cubic BaZrO3 (Pm-3m)
functional: MPB, on r²SCAN with the gap of HSE06
minimum wavelength for anomalous GVD in a waveguide: 587 nm

AgGaP₂S₆ (P3̄1c)
functional: MPB, on r²SCAN with the gap of HSE06
minimum wavelength for anomalous GVD in a waveguide: 721 nm